{"compound": "YFe2B2", "space_group": "I4/mmm", "system": "double counting: fixed, bands: r2scan, kelvin: 600", "method": "r²SCAN+DMFT at 600 K with a fixed double counting, paramagnetic", "theoretical paramagnetic-phase band gap from dynamical mean-field theory [eV]": 0.0, "maximum persistent local magnetic moment along one axis in the paramagnetic state (DMFT) [μB]": 0.60, "highest DMFT-calculated instantaneous local moment along the quantization axis [μB]": 1.83}
{"compound": "Mn2FeIrP2", "space_group": "Pmc21", "method": "r²SCAN+DMFT at 600 K with a fixed double counting, paramagnetic", "theoretical paramagnetic-phase band gap from dynamical mean-field theory [eV]": 0.0, "highest DMFT-calculated instantaneous local moment along the quantization axis [μB]": 3.36, "DMFT local moment m_loc on long timescales [μB]": 3.10}